Simulation summary

| Formula | Symmetry | Theory | Bulk modulus [GPa] |
|---|---|---|---|
| trigonal BaMnTeO₆ | P312, trigonal | r2SCAN+U | 103 |
| orthorhombic Sr₂Pd₂Pt | Immm, orthorhombic | r²SCAN | 75 |
| chalcopyrite CdSnAs₂ | I4̄2d, tetragonal | MS2 | 52 |
| orthorhombic Ba₂Pd₂Si | Fdd2, orthorhombic | r²SCAN | 48 |